DFT results

crystal, symmetry, functional, result
Ba₂Au₅Ga₅, Amm2, r2SCAN, unit cell volume (Z = 2) 520.8 Å³
C₂NCl₃, P2₁/m, r2SCAN+D4, unit cell volume (Z = 2) 258.6 Å³
KZr₂Te₆, Amm2, r2SCAN+rVV10, unit cell volume (18 atoms) 563.4 Å³
Ba(O₂)Cl, P4̄m2, r2SCAN, unit cell volume (8 atoms) 184.6 Å³
Pt2Mo-type MoNi₂, -, r2SCAN-L, unit cell volume 73.39 Å³; number of atoms in the cell 6
NaLiNb₂Te₄, P3̄m1, PET-OMat-S (machine-learned potential), unit cell volume 196.7 Å³; number of atoms in the cell 8
ThNi₂B₂C, I4/mmm, r2SCAN, unit cell volume 137.3 Å³; number of formula units Z 2; volume per atom 11.44 Å³
BiNiSe, P2₁3, r2SCAN+rVV10, unit cell volume 237.6 Å³; number of atoms in the cell 12